Calculated properties

formula & space group & method & lowest optical phonon at the zone centre (negative if imaginary) [cm⁻¹] \\
\hline
Pb$_5$ZnSe$_3$Te$_3$ & P3m1 & MACE-MPA-0 (machine-learned potential) & -26.84 \\